## tetragonal TaAlO4 (No. 88), for T = 600 K
r2SCAN results
cubic forces at classical thermal displacements percent of harmonic: 16
four phonon percent of heat carrying phonons scattering: 5
tunnelling percent of conductivity: 17

## orthorhombic Cr2F7 (No. 74)
r²SCAN+U results
Curie Weiss temperature: -35 K